Computed values

[r²SCAN+rVV10] C6H6CuIN2O (space group P2_1/c): cell volume (68 atoms) = 769.1 Å³, volume per atom = 11.31 Å³